First-principles data

rhombohedral SrCaNiGa (R3m, No. 160) | r2SCAN+rVV10 | Poisson ratio: 0.40 | density: 3.66 g/cm³ | hydrostatic bulk modulus: 25.4 GPa